Calculated properties

formula & space group & theory & result \\
\hline
MgZn5S2Te4 & P3m1 & r2SCAN & unit-cell volume (12 atoms) 314.6 Å³ \\
IrFeYSi2 & I-4m2, #119 & r2SCAN & unit-cell volume 156.5 Å³; number of atoms in the cell 10; volume per atom 15.65 Å³ \\
cubic Laves phase Co2Ta & - & revTPSS & unit-cell volume (Z = 8) 294.0 Å³ \\
Os2TiAl & Fm-3m & PBEsol & unit-cell volume (16 atoms) 222.7 Å³; volume per atom 13.92 Å³ \\
NiCoFe2 & R3m, #160 & EAM (force field) & unit-cell volume (hexagonal axes, 12 atoms) 135.9 Å³; volume per atom 11.33 Å³ \\
InSbSe3 & R3m & PET-MAD-S 1.6+D3(BJ) (machine-learned potential) & unit-cell volume (hexagonal axes, Z = 3) 387.4 Å³; volume per atom 25.83 Å³ \\
Al4S4TeSe & Cm & r²SCAN+D3(BJ) & unit-cell volume (20 atoms) 451.8 Å³; volume per atom 22.59 Å³ \\
metallic rhodium & R-3m, #166 & GFN1-xTB (tight binding) & unit-cell volume (hexagonal axes, 9 atoms) 128.9 Å³ \\
Cr4InAgSe8 & F-43m, #216 & r2SCAN & unit-cell volume 1253 Å³; number of atoms in the cell 56 \\
FeRbCl3 & P6_3/mmc, #194 & PBEsol & unit-cell volume 242.5 Å³; number of atoms in the cell 10; volume per atom 24.25 Å³ \\
NaCl-type lanthanum monoselenide & - & LDA & unit-cell volume (Z = 4) 213.8 Å³ \\
Cd2SrAs2 & P-3m1, #164 & r2SCAN & unit-cell volume 129.3 Å³; number of formula units Z 1; volume per atom 25.87 Å³ \\